Computed values

- Be1 Cd3 S2 Te2 (No. 6): PBEsol conventional cell volume 209.5 Å³, number of atoms in the cell 8
- Ga2 In1 Sb3 (No. 186): PBE conventional cell volume 386.2 Å³, number of formula units Z 2
- Al2 Hf1 Mg1 O6 (No. 123): MACE-MPA-0 (machine-learned potential) volume of the conventional unit cell 97.14 Å³, number of formula units Z 1
- O2 Pd1 (No. 62): r2SCAN+rVV10 unit-cell volume 129.4 Å³, number of formula units Z 4